Computed values

[r2SCAN with HSE06 band edges] largely disordered CdTi on top of amorphous HfO2, with 7 O/nm² at the interface (remark: a learned potential made the glass; doubtful): p-type SBH = 4.096 eV
[r2SCAN with HSE06 band edges] F-terminated diamond(100) contacted by ScAg4 (remark: this method failed its lab check): p-type SBH = 4.81 eV
[r2SCAN with HSE06 band edges] crystalline Nb3MoN4 on amorphous ZrO2 with 7 O/nm² between them (remark: a learned potential made the glass; doubtful): p-type SBH = 2.853 eV
[r2SCAN with HSE06 band edges] AuBa on top of amorphous HfO2 (remark: a learned potential made the glass; doubtful): p-type SBH = 4.59 eV
[r2SCAN with hybrid band edges] amorphous Si0.6Al0.4O1.1N0.47 on GaN (remark: a learned potential made the glass): valence band offset (barrier for holes) = 0.347 eV
[r2SCAN+rVV10 with HSE06 band edges] hexagonal Cr2AlC(0001) contact to sillenite Bi12SiO20(100) (remark: this method failed a lab check: a barrier's change between two metals on one substrate): p-type SBH = 2.34 eV
[r2SCAN with HSE06 band edges] largely disordered NbTl on amorphous Al2O3 (remark: a learned potential made the glass; doubtful): p-type SBH = 4.663 eV
[r2SCAN with hybrid band edges] amorphous Nb0.6Dy0.4O2.1/4H-SiC heterojunction (remark: a learned potential made the glass; 4f levels left out): valence band offset (barrier for holes) = 2.362 eV
[r2SCAN with HSE06 band edges] crystalline MoTiC2 on amorphous ZrO2 with 4.5 O/nm² between them (remark: a learned potential made the glass; doubtful): p-type SBH = 4.06 eV
[r2SCAN with dielectric-dependent hybrid r2SCAN band edges] amorphous LaScO3/Si(100) heterojunction (remark: a learned potential made the glass; this method failed its lab check): valence band offset (barrier for holes) = 2.60 eV, CBM of LaScO3 above the VBM of Si = 2.94 eV [experiment: the interface of Si with LaScO3 (amorphous): valence band offset = 2.5 eV (Si's edge is the higher, film, internal photoemission and photoconductivity)]
[r2SCAN with hybrid band edges] amorphous SrTiO3/GaN heterojunction (remark: a learned potential made the glass): valence band offset (barrier for holes) = 0.818 eV [experiment: the interface of GaN with SrTiO3: valence band offset = 0.1 eV (GaN's edge is the higher, MBE film, XPS)]
[r2SCAN with HSE06 band edges] crystalline Nb3Zr on amorphous HfSiO4 with 4.5 O/nm² between them (remark: a learned potential made the glass; doubtful): p-type SBH = 4.734 eV
[r2SCAN with HSE06 band edges] largely disordered Zr3Au on top of amorphous ZrO2, with 4.5 O/nm² at the interface (remark: a learned potential made the glass; doubtful): p-type SBH = 4.311 eV
[r2SCAN with hybrid band edges] amorphous La0.7Ca0.3O1.35/GaN heterojunction (remark: a learned potential made the glass): valence band offset (barrier for holes) = 0.286 eV
[r2SCAN with HSE06 band edges] crystalline TaZr on top of amorphous HfO2, with 4.5 O/nm² at the interface (remark: a learned potential made the glass; doubtful): p-type SBH = 4.331 eV
[r2SCAN with HSE06 band edges] Ta3Fe on top of amorphous Al2O3 (remark: a learned potential made the glass; doubtful): p-type SBH = 4.355 eV
[r2SCAN with HSE06 band edges] Zr3Al on top of amorphous SiO2 (remark: a learned potential made the glass; doubtful): p-type SBH = 5.56 eV
[r2SCAN with HSE06 band edges] Rh3Fe on top of amorphous SiO2 (remark: a learned potential made the glass; doubtful): p-type SBH = 4.634 eV
[r2SCAN with HSE06 band edges] crystalline MoWN2 on top of amorphous ZrO2, with 4.5 O/nm² at the interface (remark: a learned potential made the glass; doubtful): p-type SBH = 3.351 eV